Simulation summary

Calculations on CsKAl$_{2}$Pb$_{2}$ in No. 99 with DFT-r2SCAN yield a minimum optical phonon frequency ω$_{min}$ at the Γ point (imaginary modes negative) of 20.43 1/cm.
With r2SCAN shifted to the HSE06 gap, we obtain for Au$_{7}$P$_{10}$I in No. 189 a long-wavelength index of refraction of 3.58, an optical permittivity ε$_{opt}$ of 12.8, a refractive index n (λ = 589 nm) of 4.24, a birefringence in the long-wavelength limit of 0.238, an optical anisotropy Δn (589 nm) of 0.771 and a lowest photon energy with direct absorption coefficient α$_{dir}$ ≥ 1 μm⁻¹ of 1.43 eV.
With r2SCAN+rVV10, we obtain for KCuTe in No. 187 a calculated band gap of 0.97 eV.
Calculations on CaPd$_{2}$Ga$_{3}$ in No. 191 with DFT-r2SCAN yield a lightness in the CIE L*a*b* color space of 79, an a* of 3, a CIELAB yellow-blue coordinate b* of 16 and a chroma (C*$_{ab}$) of 16.
With r2SCAN+rVV10, we obtain for the (041) HoErWB$_{6}$ surface in No. 55 a surface energy per unit area of 2.57 J m-2.
With DFT-r2SCAN, we obtain for CaPtN in No. 131 a main component V$_{zz}$ of the EFG tensor at Ca of -0.57 ×10²¹ V/m², a Ca quadrupolar asymmetry parameter η$_{Q}$ of 0.00, a magnitude of e²qQ/h at the Ca site of 0.565 MHz, a highest-frequency Ca NQR line of 0.121 MHz, a main component V$_{zz}$ of the EFG tensor at N of -1.06 ×10²¹ V/m² and a N quadrupolar asymmetry parameter η$_{Q}$ of 0.41.
With DFT-PBEsol, we obtain for CaNiGeH in P4/nmm a formation energy from the elements of -0.57 eV per atom.
With DFT-PBEsol, we obtain for NaIn$_{2}$I$_{3}$ in No. 71 (-1.5% biaxial strain in the (010) plane) a minimum optical phonon frequency ω$_{min}$ at the Γ point (imaginary modes negative) of 11.31 1/cm, a direction-averaged optical dielectric constant of 6.787 and a directionally averaged long-wavelength refractive index of 2.605.
With DFT-r2SCAN, we obtain for YScGa$_{2}$N$_{4}$ in No. 160 an electron effective mass of 0.34 m_e.
With DFT-r2SCAN, we obtain for SrNiPt in No. 194 a main component V$_{zz}$ of the EFG tensor at Sr of -6.45 ×10²¹ V/m², a Sr quadrupolar asymmetry parameter η$_{Q}$ of 0.00, a magnitude of e²qQ/h at the Sr site of 47.6 MHz, a highest-frequency Sr NQR line of 7.93 MHz, a main component V$_{zz}$ of the EFG tensor at Ni of -7.11 ×10²¹ V/m² and a Ni quadrupolar asymmetry parameter η$_{Q}$ of 0.00.
Calculations on Zr$_{2}$Sn$_{2}$S$_{7}$Se in No. 156 with PET-OMAD-S+D3(BJ) (machine-learned potential) yield a Hill-averaged shear modulus G$_{H}$ of 28.91 GPa, a Hill-averaged Young's modulus of 71.78 GPa, an elastic stiffness constant C$_{11}$ of 132.6 GPa, an elastic stiffness constant C$_{12}$ of 34.88 GPa, an elastic stiffness constant C$_{13}$ of 18.08 GPa and an elastic stiffness constant C$_{33}$ of 53.96 GPa.
With DFT-r2SCAN, we obtain for HfTa13C7 in P3 a bulk modulus B$_{0}$ of 265 GPa.
Calculations on Cs$_{2}$MoF$_{5}$ in No. 123 with DFT-HSE06 (remark: not the ground state) yield a calculated band gap of 3.35 eV.
Calculations on Rh3Zn2Sn in P-3m1 with DFT-r2SCAN yield a Drude plasma frequency of 4.6 eV, a ⟨v_F²⟩^(1/2) of 0.67 ×10⁶ m/s, a ħω_ln of 15 meV, a root-mean-square phonon energy ħω_2 weighted by electron–phonon coupling of 18 meV, a product λ⟨ω²⟩ of electron-phonon coupling strength and mean-square phonon energy of 23 meV² and a λ-weighted median phonon energy of 16 meV.
Calculations on La$_{2}$AuZn in No. 51 with DFT-r2SCAN yield a plasma frequency ω$_{p}$ of 3.97 eV, an rms Fermi velocity ⟨v_F²⟩^(1/2) of 4.64 ×10⁵ m/s, an interconnect figure of merit ρλ of 16.3 ×10⁻¹⁶ Ω m², a plasma frequency along the direction where it is lowest of 3.79 eV, a largest principal plasma frequency of 4.08 eV and a resistivity × MFP along the best axis of 15.0 ×10⁻¹⁶ Ω m².
With r2SCAN+rVV10, we obtain for RbLiNpS$_{3}$ in No. 63 a formation energy from the elements of -1.75 eV per atom.
With DFT-r2SCAN, we obtain for Lu$_{3}$CuO$_{6}$ in No. 2 a shear modulus of 75.7 GPa, an elastic modulus (E) of 197 GPa, a lateral contraction ratio ν of 0.30, a ρ of 9.33 g/cm3, a bulk modulus (K) of 164 GPa and a universal anisotropy of 0.78.
Calculations on TaMn$_{2}$B$_{4}$ in No. 71 (u: 5.8, j: 0.64, double counting: fixed, bands: pbesol, kelvin: 510) with PBEsol+DMFT at 510 K with U = 5.8 eV, J = 0.64 eV and a fixed double counting yield a magnetic-ion share of the DMFT DOS at the gap edge where that share is smaller (0 if gapless or if a wide band sets the gap) of 0.00 %.
With DFT-r2SCAN, we obtain for Pd$_{8}$Bi$_{2}$S in No. 71 a magnitude of e²qQ/h at the S site of 2.29 MHz and a highest-frequency S NQR line of 1.25 MHz.
With DFT-r2SCAN, we obtain for MgAs$_{2}$O$_{6}$ in No. 113 (remark: doubtful: two programs disagree under PBEsol) an elastic stiffness constant C$_{11}$ of 213.5 GPa and an elastic stiffness constant C$_{12}$ of 143.5 GPa.
With DFT-r2SCAN, we obtain for Ni$_{5}$CuGa$_{3}$ in No. 193 a Ni 3d electron count per atom (filled states) of 8.9, an occupied Ni 3d band center relative to the Fermi level of -1.93 eV, a Cu 3d electron count per atom (filled states) of 9.7, an occupied Cu 3d band center relative to the Fermi level of -3.24 eV, a Ga 4s electron count per atom (filled states) of 1.3 and an occupied Ga 4s band center relative to the Fermi level of -7.45 eV.
Calculations on ScGeAsO$_{6}$ in No. 149 with DFT-r2SCAN yield a formation energy from the elements of -2.23 eV per atom.
With DFT-r2SCAN, we obtain for LaPd$_{2}$Zn in No. 62 a V/N of 19.5 Å3/atom.
Calculations on the (101) tetragonal perovskite monostrontium ruthenate surface in No. 140 (outermost layer a half-occupied layer of Ru, subsurface O) with DFT-r2SCAN yield an outward shift δz of outer Ru atoms with respect to mid-slab of -0.64 angstrom.
With DFT-r2SCAN, we obtain for Na$_{3}$Np$_{3}$GeS$_{8}$ in No. 166 a conduction-band density-of-states effective mass of 6.5 m_e, an effective density of states for electrons at T = 300 K of 4.2e+20 per cm³, an energy of the next same-spin conduction band above the lowest conduction band of 0.00 eV, an opposite-spin CB edge relative to the overall CB minimum of 0.92 eV, a m$_{h}$ of 3.3 m_e and a m*$_{DOS}$,h of 2.7 m_e.
Calculations on CaBiRh$_{2}$O$_{6}$ in No. 146 with DFT-r2SCAN yield a magnitude of e²qQ/h at the Bi site of 49.9 MHz and a highest-frequency Bi NQR line of 8.31 MHz.
Calculations on MgPb2SnSeS3 in Pm with DFT-HSE06 yield an electron effective mass of 0.22 m_e.
Calculations on RhPtNiGa in F-43m (+0.75% biaxial strain in the (110) plane) with DFT-r2SCAN yield a mean density of states in a window of roughly ±0.2 eV centred on E$_{F}$ of 0.816 states/eV per atom, a mean Fermi velocity ⟨v$_{F}$⟩ of 2.184 10⁵ m/s, a spin polarisation in the vicinity of the Fermi level of -79.54 %, a highest spin moment of any atom of 0.948 μ_B, an atomic orbital magnetic moment (most magnetic element) of 0.058 μ_B and a strain energy of -1.835 meV/atom.
With r2SCAN and r2SCAN+rVV10, we obtain for MgCdTe$_{2}$ in No. 160 (remark: signs depend on the cell's orientation) an ionic Pockels coefficient r33 of 0.14 pm/V, an ionic Pockels coefficient r22 of -0.40 pm/V, an ionic Pockels coefficient r13 of -0.43 pm/V and an ionic Pockels coefficient r51 of -0.36 pm/V.
Calculations on a Ge dopant on a Ga site next to a Zn dopant on a Ga site in β-gallia in No. 12 with DFT-HSE06 yield a charge-state transition level (+/2+) referenced to the VBM of 0.29 eV, a charge-state transition level (+/2+) under the CBM of 3.90 eV, a charge-state transition level (0/+) referenced to the VBM of 0.71 eV and a charge-state transition level (0/+) under the CBM of 3.48 eV.
Calculations on the (111) Nb$_{3}$Al$_{2}$N surface in No. 213 (outermost layer Nb$_{2}$N (out of Nb$_{3}$N), subsurface Al) with DFT-r2SCAN yield a workfunction of 3.78 eV.
Calculations on Hf$_{2}$ZrSe$_{6}$ in No. 12 with r2SCAN+rVV10 yield a bulk modulus B$_{0}$ of 33 GPa.